Computed values

r²SCAN predicts that NiRhPtGa (I-4m2) has a magnetization of 0.32 T and a Fermi-level spin polarization of -53 %.

r²SCAN gives CaZrNi10 (Pmmm) a magnetization of 0.29 T and a Fermi-level spin polarization of -48 %.

r2SCAN+U predicts that CsVF5 (C2/c) has a magnetization of 0.089 T.

r²SCAN gives NaNiNpS₃ (#63) a magnetization of 0.18 T.

r²SCAN predicts that VMo3Cr4 (Pmmm) has a magnetization of 0.11 T and a Fermi-level spin polarization of -26 %.

r²SCAN predicts that BaLa5Sn3 (P63/mcm) has a magnetization of 0.15 T and a Fermi-level spin polarization of 23 %.

r2SCAN+U predicts that Mn3O5(OH) (Cm) has a magnetization of 0.50 T.

r²SCAN gives YNi₆Pd₆ (#71) a magnetization of 0.35 T and a Fermi-level spin polarization of -74 %.

r²SCAN gives Hf2Mn3Co (R-3m) a magnetization of 1.01 T and a Fermi-level spin polarization of 21 %.

r²SCAN gives NiCu₄ (#166) a magnetization of 0.075 T and a Fermi-level spin polarization of -18 %.

r2SCAN+rVV10 gives VS₂ (#194) a magnetization of 0.21 T and a Fermi-level spin polarization of -29 %.

r²SCAN gives ZrVAl (#99) a magnetization of 0.054 T and a Fermi-level spin polarization of 24 %.

r²SCAN predicts that Ti₃FeIr₂GaAl₂ (#38) has a magnetization of 0.16 T and a Fermi-level spin polarization of -6 %.

r²SCAN gives Sc6NiRu (I4/mmm) a magnetization of 0.28 T and a Fermi-level spin polarization of 56 %.

r²SCAN predicts that Na₃Ce₂YS₆ (#12) has a magnetization of 0.080 T.

r²SCAN gives URh₃B (#221) a magnetization of 0.33 T and a Fermi-level spin polarization of 94 %.

r²SCAN gives Ni₂Ir (#164) a magnetization of 0.69 T and a Fermi-level spin polarization of -46 %.

r²SCAN gives CaScMg2 (P4/mmm) a magnetization of 0.031 T and a Fermi-level spin polarization of -13 %.

r²SCAN gives Fe₂Pt₃ (#43) a magnetization of 1.24 T and a Fermi-level spin polarization of -51 %.

r²SCAN gives BaSr₂F₈ (#8) a magnetization of 0.13 T.

r²SCAN predicts that CePd2Ge (Pnma) has a magnetization of 0.16 T and a Fermi-level spin polarization of 37 %.

r²SCAN gives TiMn₂Co (#216) a magnetization of 0.22 T and a Fermi-level spin polarization of -99 %.

r²SCAN gives Mn₅Rh₆As (#71) a magnetization of 1.56 T and a Fermi-level spin polarization of 55 %.

r2SCAN+U+rVV10 predicts that Cs₄KMn₃Br₁₂ (#229) has a magnetization of 0.25 T and a Fermi-level spin polarization of 100 %.

r²SCAN gives Y₂HfFe₉ (#166) a magnetization of 1.23 T and a Fermi-level spin polarization of -49 %.

r²SCAN gives Co₄Si (#87) a magnetization of 1.37 T and a Fermi-level spin polarization of -50 %.

r²SCAN predicts that Ti2CuGa (P4/mmm) has a magnetization of 0.35 T and a Fermi-level spin polarization of 13 %.

r²SCAN gives NiPd₁₄In (#38) a magnetization of 0.22 T and a Fermi-level spin polarization of -67 %.

r2SCAN+U+rVV10 gives Na₂LiMnBr₆ (#1) a magnetization of 0.18 T.

r2SCAN+U predicts that Rb₂FeCl₂F₂ (#12) has a magnetization of 0.29 T.

r²SCAN predicts that NiIrB (#43) has a magnetization of 0.12 T and a Fermi-level spin polarization of -30 %.

r2SCAN+U gives Na₂CoFeF₈ (#65) a magnetization of 0.076 T.